Formula, Symmetry, Method, Result
CdCl2, No. 166, RPBE+D3, "cell volume V (hexagonal axes, 9 atoms) 236.2 Å³"
La2CH2, No. 119, LAK, cell volume V (Z = 2) 270.0 Å³
Mo2WRu4Co, C2/m, r2SCAN, cell volume V 223.6 Å³; number of atoms in the cell 16
Ga3La2Zn, No. 69, r2SCAN, cell volume V 1148 Å³; number of formula units Z 8
rhombohedral graphite (C), No. 166, LDA, cell volume V (hexagonal axes) 51.77 Å³; number of atoms in the cell 6
AsBiIn2, No. 122, PBEsol, cell volume V 522.6 Å³; number of atoms in the cell 16
Ir2O7Ru, No. 14, r2SCAN+rVV10, cell volume V (Z = 4) 440.0 Å³; volume per atom 11.00 Å³
AgAsF6, R-3, r2SCAN+rVV10, cell volume V (hexagonal axes) 318.2 Å³; number of atoms in the cell 24
LaP2Y, No. 123, HSE06, cell volume V (4 atoms) 101.2 Å³
B2CoLaRu, No. 119, HSE12s, cell volume V 145.1 Å³; number of atoms in the cell 10; volume per atom 14.51 Å³
AlBNSb, No. 187, PBE+D3, cell volume V (4 atoms) 72.50 Å³; volume per atom 18.13 Å³
Ta2Ti, No. 139, r2SCAN, cell volume V 106.7 Å³; number of atoms in the cell 6
GdTe6V3, No. 2, r2SCAN+rVV10, cell volume V (Z = 1) 285.8 Å³
HPbOBr, Pnma, PET-OMAD-S (machine-learned potential), cell volume V (Z = 4) 296.9 Å³; volume per atom 18.56 Å³
Ba8PtRh2, No. 12, r2SCAN+rVV10, cell volume V 1019 Å³; number of atoms in the cell 22; volume per atom 46.34 Å³
Cs3AgCoO4, P1, r2SCAN, cell volume V (Z = 1) 214.9 Å³
ilmenite-type CuO3V, No. 148, r2SCAN, cell volume V (hexagonal axes) 295.8 Å³; number of formula units Z 6
MgIn2Te4, I-42m, r2SCAN+rVV10, cell volume V 491.0 Å³; number of atoms in the cell 14
GaAsO4, I41/amd, r2SCAN, cell volume V 248.3 Å³; number of atoms in the cell 24; volume per atom 10.35 Å³
Ba5PdHf4O14, P4/m, r2SCAN+rVV10, cell volume V (24 atoms) 353.8 Å³
Br2OSe, No. 19, r2SCAN+D4, cell volume V (Z = 4) 433.8 Å³
β-quartz O2Si, -, LDA, cell volume V 121.3 Å³; number of formula units Z 3
CGaNb2 MAX phase, -, CHGNet 0.3.0 (machine-learned potential), cell volume V (8 atoms) 117.9 Å³; volume per atom 14.74 Å³
CrIrO4, P-421m, r2SCAN, cell volume V (12 atoms) 121.1 Å³; volume per atom 10.09 Å³
Ni4B3, Pnma, vdW-DF2, cell volume V 251.7 Å³; number of formula units Z 4
AuC2Rb, No. 131, TPSS, cell volume V (8 atoms) 231.0 Å³
CoCuOsTi3, No. 156, r2SCAN, cell volume V 84.90 Å³; number of atoms in the cell 6
CdPd3, No. 194, optB86b-vdW, cell volume V (8 atoms) 127.6 Å³
C4MoTi3, No. 139, r2SCAN, cell volume V 161.8 Å³; number of atoms in the cell 16
Na2O3S, No. 147, r2SCAN+rVV10, cell volume V (Z = 2) 152.6 Å³
TlSiTe3, C2/m, rev-vdW-DF2, cell volume V (Z = 4) 638.1 Å³
LaLuGa2O6, P4/mmm, PBE, cell volume V (Z = 1) 115.1 Å³